DFT results

MoSSe [P3m1] by GFN1-xTB (tight binding) (remark: doubtful: it relaxed to a cell whose proportions differ from the given one's by over 8%) → unit cell volume 227.5 Å³, number of atoms in the cell 12
Sr$_4$GeTeI$_2$ [P2/m] by GGA-PBEsol → unit cell volume 296.4 Å³, number of formula units Z 1
Tb2Mg3Ni2 [Cmmm] by r²SCAN → volume of the unit cell 299.9 Å³, number of formula units Z 2, volume per atom 21.42 Å³
Ir$_3$NiSi$_2$ [P$\bar{4}$m2] by HSE → unit-cell volume (Z = 1) 84.30 Å³
CdHgZnTe$_3$ [Pmm2] by Stillinger-Weber (force field) → unit-cell volume 382.8 Å³, number of formula units Z 2, volume per atom 31.90 Å³
LaSiAl [P63/mmc] by vdW-DF-cx → unit cell volume (Z = 2) 135.7 Å³
MgInAlSe3S [P1] by r²SCAN → unit cell volume 186.4 Å³, number of atoms in the cell 7
ZrHfO$_4$ [P$\bar{4}$m2] by GGA-PBEsol → cell volume V (6 atoms) 66.12 Å³
Ta$_2$ReCo [Fm$\bar{3}$m] by r²SCAN → unit-cell volume (16 atoms) 248.2 Å³
Li$_3$MoO$_4$(O$_2$) [Cmc2$_1$] by r²SCAN → unit cell volume (Z = 4) 578.0 Å³
Sc$_6$Ga$_2$O [Fm$\bar{3}$m] by HSE → unit cell volume 671.9 Å³, number of formula units Z 4
BaSrW$_2$O$_8$ [I$\bar{4}$] by GGA-PBEsol → volume of the unit cell 371.5 Å³, number of formula units Z 2, volume per atom 15.48 Å³
Hf$_2$MoFe [Fm$\bar{3}$m] by DFT-LDA → cell volume (16 atoms) 252.8 Å³, volume per atom 15.80 Å³
Ni$_2$CuAl$_4$ [I4/mmm] by GGA-PBEsol → conventional cell volume (14 atoms) 187.9 Å³
HfZr$_3$B$_4$ [Cm] by GGA-PBEsol → unit cell volume (16 atoms) 208.8 Å³, volume per atom 13.05 Å³
Be$_2$Zn$_5$S$_4$Se$_3$ [R3m] by PET-OMAD-S (machine-learned potential) → cell volume V (hexagonal axes, 42 atoms) 800.3 Å³, volume per atom 19.06 Å³
Au₂ZnGeS₄ [Pmn2₁] by PET-OMAD-S (machine-learned potential) → unit-cell volume (Z = 2) 331.3 Å³
SrMg$_4$Ga$_4$ [P4$_2$/nmc] by r²SCAN → unit-cell volume 409.1 Å³, number of formula units Z 2
Al$_2$AsSb [C222] by PET-OMat-S (machine-learned potential) → volume of the unit cell (24 atoms) 640.3 Å³, volume per atom 26.68 Å³
VPd [P4/mmm] by PET-OMAD-S (machine-learned potential) → volume of the conventional unit cell 27.19 Å³, number of formula units Z 1
HfTi$_3$O$_8$ [C222] by CHGNet 0.3.0 (machine-learned potential) → conventional cell volume 296.2 Å³, number of atoms in the cell 24
CdTa2O6 [C2/m] by MS-PBEl → volume of the unit cell (Z = 2) 248.0 Å³, volume per atom 13.78 Å³
delafossite PdCoO2 [R-3m] by optB88-vdW → unit cell volume (hexagonal axes) 126.8 Å³, number of formula units Z 3, volume per atom 10.57 Å³
SrAgO2 [P4/mmm] by GGA-PBEsol → unit cell volume 58.02 Å³, number of formula units Z 1, volume per atom 14.51 Å³
CoFe$_4$Ni$_3$ [C2] by r²SCAN → cell volume 181.0 Å³, number of atoms in the cell 16
B2 NiMn [Pm-3m] by MEAM (force field) → cell volume V (2 atoms) 23.43 Å³, volume per atom 11.72 Å³
BaLa$_3$Cr$_3$TiO$_{12}$ [Pmmm] by r²SCAN+U → unit cell volume (20 atoms) 238.6 Å³
Co$_3$CuNi$_4$ [P4/mmm] by GGA-PBEsol → unit-cell volume 83.88 Å³, number of formula units Z 1
Ra$_2$TiO$_4$ [P2$_1$/c] by HSE → unit-cell volume (28 atoms) 532.3 Å³, volume per atom 19.01 Å³
Cd$_6$S$_5$Se [R3m] by GGA-PBEsol → conventional cell volume (hexagonal axes) 908.8 Å³, number of formula units Z 3
MgGe(PO$_4$)$_2$ [C2/m] by r²SCAN → volume of the unit cell 251.0 Å³, number of formula units Z 2
TaMo$_2$ [Fmmm] by EAM (force field) → unit-cell volume (Z = 4) 195.3 Å³